Calculated properties

SnCrTlBr6 (P312) by r2SCAN+U+rVV10 => electric field gradient Vzz at Tl -1.81 ×10²¹ V/m², EFG asymmetry (Tl) 0.01, electric field gradient Vzz at Cr 0.126 ×10²¹ V/m², EFG asymmetry (Cr) 0.07, Cr quadrupolar coupling magnitude 0.459 MHz, highest zero-field quadrupole resonance frequency of the Cr nuclei 0.229 MHz
anti-La2O3-type Mg3Sb2, V_Mg, site 1a at 0 0 0, in the growth that favours it most by r2SCAN+rVV10 with HSE06 band edges => defect formation energy E^f for a mid-gap Fermi level 0.44 eV
PdLa5Te4 (I4/mmm) by r2SCAN+rVV10 => electric field gradient Vzz at Pd 17.1 ×10²¹ V/m², EFG asymmetry (Pd) 0.00, Pd quadrupolar coupling magnitude 272 MHz, highest zero-field quadrupole resonance frequency of the Pd nuclei 81.7 MHz
alpha-quartz silica (P3_221), (O_i + O_i) complex by HSE (remark: O_i–O_i(-3) is lower with its parts further apart; O_i–O_i(-3) may not be converged; shallow levels aren't counted) => lowest stable charge state -3 e
MgTe–CdSe1−xTex (x = 0.875) heterointerface, pseudomorphic on CdTe(110) by HSE06 + SOC => conduction band offset of CdSe0.125Te0.875 with respect to MgTe -1.14 eV, valence band offset of MgTe with respect to CdSe0.125Te0.875 -0.634 eV, calculated Eg(MgTe) 2.89 eV, calculated Eg(CdSe0.125Te0.875) 1.12 eV
LaYAg (I4mm) by r²SCAN => La atomic magnetic moment μ(La) 0.35 μB, Y atomic magnetic moment μ(Y) 0.24 μB
Sr2BiCoO6 (I4/m) by r2SCAN+U shifted to the HSE06 gap => refractive index for 589 nm light polarised normal to the c axis 2.49, RI at 589 nm (along c) 2.72
Au2SrO4 (I4_1/a), V_Au by HSE (remark: further charges may be stable) => ε(0/+) − Ev 1.22 eV, Ec − ε(0/+) 2.03 eV
C6H5N3OS (P2_1) by r2SCAN+rVV10 => electron effective mass for density of states calculations 12 m₀, effective density of states for electrons at T = 300 K 1.1e+21 cm⁻³, energy distance from the lowest conduction band to the next 0.03 eV, effective mass of holes 10 m₀, effective hole mass for density of states calculations 12 m₀, NV (300 K) 1e+21 cm⁻³
Cr5W (Cmmm) by r²SCAN => modulus of rigidity 125 GPa, Young modulus 290 GPa, Poisson's coefficient ν 0.16, calculated density 9.27 g cm⁻³, hydrostatic bulk modulus 142 GPa, universal anisotropy 0.18
Pd2CsF5 (Imma) by r²SCAN => energy separation to the next valence band of the same spin 0.54 eV
NbMnB (P-62m) by r²SCAN => DOS at the Fermi level 0.40 per eV per atom
PdCoSrGe2 (I-4m2) by r²SCAN => electric field gradient Vzz at Sr -2.39 ×10²¹ V/m², EFG asymmetry (Sr) 0.07, Sr quadrupolar coupling magnitude 17.6 MHz, highest zero-field quadrupole resonance frequency of the Sr nuclei 2.94 MHz, electric field gradient Vzz at Co -0.98 ×10²¹ V/m², EFG asymmetry (Co) 0.18
C7H5N4Tl (C2/c) by r2SCAN+rVV10 shifted to the HSE06 gap => n∞ 1.92, high-frequency dielectric constant ε∞ 3.69, refractive index n (λ = 589 nm) 1.99, long-wavelength refractive-index anisotropy 0.325, optical birefringence at 589 nm 0.374, Abbe number 19
Sr4GeBr4 (C2/m) by HSE => calculated direct band gap 0.94 eV, calculated band-gap energy (incl. SOC) 0.90 eV
PdNiPt2Se8 (P-1) by rVV10 => calculated band-gap energy 0.0 eV
ZnPtRhSr2 (Imm2) by r²SCAN => free-carrier plasma frequency 4.16 eV, √⟨v_F²⟩ 6.56 ×10⁵ m/s, product of resistivity and mean free path 19.3 ×10⁻¹⁶ Ω m², ωp,min 3.25 eV, max. plasma freq. 4.64 eV, resistivity × MFP along the best axis 16.2 ×10⁻¹⁶ Ω m²
MnCa2S3 (Pnma) by r²SCAN => mean combined spin moment of each Mn atom and the polarization it induces 4.88 μB
Ti3O3N2 (110) surface (Cmcm), terminated by 2 N, with O beneath, from the bulk band edges by r²SCAN => E_vac − E_VBM 6.2 eV
NbAuS3 (P2_1/m) by r2SCAN+rVV10 => electron effective mass along b 0.39 m₀, effective electron mass at 10° to the [101] direction 0.62 m₀, electron effective mass along [10−1] 0.87 m₀
Fe2O2(TeO3) (P21/c) by r2SCAN+U and HSE06 => high-frequency dielectric constant ε∞ 4.99, ε0 − ε∞ 12.3, refractive index 2.23, birefringence 0.098, reflectance R (hν < Eg) 0.146, electronic part of the polarisability (αel) 13.8 Å³ per formula unit
Pt9TaMg2 (P4/mmm) by r²SCAN => interband imaginary permittivity ε″ at 0.5 eV 29, interband imaginary permittivity ε″ at 0.75 eV 32, interband imaginary permittivity ε″ at 1 eV 37, interband imaginary permittivity ε″ at 1.25 eV 33, interband imaginary permittivity ε″ at 1.5 eV 28, interband imaginary permittivity ε″ at 2 eV 42
MnZnO2 (Pna2_1) by r2SCAN+U shifted to the HSE06 gap => calculated energy difference ΔE (absorption onset minus band gap) 0.08 eV, optical absorption edge at 10 μm⁻¹ (direct transitions only) 4.60 eV, direct contribution to the absorption coefficient at 589 nm 0.00 per μm, ideal solar cell efficiency η (thickness L = 0.5 μm, direct absorption) 16.1 %
PtNiNa2O4 (P2/m) by r2SCAN+U shifted to the HSE06 gap => n∞ 2.13, high-frequency dielectric constant ε∞ 4.56, refractive index n (λ = 589 nm) 2.21, long-wavelength refractive-index anisotropy 0.220, optical birefringence at 589 nm 0.251, optical absorption edge at 1 μm⁻¹ (direct transitions only) 3.13 eV